Simulation summary

Q: What does GAM give for HfReSn2S8 [C2/m, monoclinic]?
A: The unit cell volume is 573.8 Å³ and the number of formula units Z is 2.

Q: What does DFT-PBE give for L21 LuCu2In?
A: The unit cell volume is 283.2 Å³ and the number of formula units Z is 4.

Q: What does SOGGA give for Rh2ZnGe [Fm-3m, cubic]?
A: The unit cell volume is 211.4 Å³, the number of formula units Z is 4 and the volume per atom is 13.21 Å³.

Q: What does DFT-r2SCAN give for chalcopyrite CdGeP2 [I-42d]?
A: The unit cell volume (Z = 4) is 359.4 Å³.

Task: estimate the PET-OMAD-S (machine-learned potential) result for Sc2Ga2Al3N7 [Cm, monoclinic].
Answer: unit cell volume (Z = 2) 266.7 Å³

Task: estimate the SevenNet-0 (machine-learned potential) result for K2ThF6 [P-62m, hexagonal].
Answer: unit cell volume 148.8 Å³ and number of formula units Z 1

Task: estimate the DFT-PBEsol result for CdZnAlIn3O8 [R3m, rhombohedral].
Answer: unit cell volume (hexagonal axes) 522.3 Å³ and number of formula units Z 3

Q: What does BEEF-vdW give for NbMo [Amm2, orthorhombic]?
A: The unit cell volume is 270.0 Å³ and the number of formula units Z is 8.

Q: What does DFT-r2SCAN give for rubidium telluride [P63/mmc, hexagonal]?
A: The unit cell volume is 256.8 Å³ and the number of atoms in the cell is 6.

Task: estimate the DFT-r2SCAN result for Bi3Nb12WO36 [P1, triclinic].
Answer: unit cell volume 671.3 Å³ and number of formula units Z 1

Q: What does PET-OMAD-S+D3(BJ) (machine-learned potential) give for InGaTe2 [P-6m2, hexagonal]?
A: The unit cell volume is 242.3 Å³, the number of atoms in the cell is 8 and the volume per atom is 30.29 Å³.

Task: estimate the DFT-r2SCAN result for Ba3La2Y2O9 [R3].
Answer: unit cell volume (hexagonal axes) 884.4 Å³ and number of atoms in the cell 48